Computed values

With r²SCAN, we obtain for LiAcOTe in P4/nmm, No. 129 a cell volume V of 186.1 Å³, a number of atoms in the cell of 8 and a volume per atom of 23.26 Å³.
Calculations on YZn2Ga2 in P4/nmm with SevenNet-0 (machine-learned potential) yield a cell volume V (Z = 2) of 185.5 Å³.
With r²SCAN, we obtain for LaYTi₂O₆ in P2₁/m, No. 11 a cell volume V of 240.8 Å³, a number of formula units Z of 2 and a volume per atom of 12.04 Å³.
Calculations on RbAg2AuS2 in C2/m with r²SCAN yield a cell volume V (Z = 2) of 341.5 Å³.
With AM05, we obtain for PbNbO3 in Pm-3m a cell volume V of 66.91 Å³ and a number of atoms in the cell of 5.
With SevenNet-l3i5 (machine-learned potential), we obtain for B₆AsP₂Sb₃ in P31m, No. 157 a cell volume V of 179.0 Å³ and a number of atoms in the cell of 12.
With PBEsol+D3(BJ), we obtain for CdHgI₄ in P4̄m2, No. 115 a cell volume V of 222.6 Å³ and a number of formula units Z of 1.
Calculations on Mn₅Ga₃ in I4/mcm, No. 140 with MACE-MPA-0 (machine-learned potential) yield a cell volume V of 442.6 Å³ and a number of atoms in the cell of 32.
Calculations on SrCa₃La₂Sb₂O₁₂ in P1, No. 1 with r2SCAN+rVV10 yield a cell volume V of 275.4 Å³ and a number of formula units Z of 1.
Calculations on BaRu2Sb2 in Fmmm with PET-OMAD-S (machine-learned potential) yield a cell volume V (20 atoms) of 469.7 Å³.
With r²SCAN, we obtain for D024 ZrPt₃ a cell volume V (16 atoms) of 260.5 Å³.
With r2SCAN+SOC, we obtain for Ru3Cu in Pmmm a cell volume V (4 atoms) of 52.42 Å³.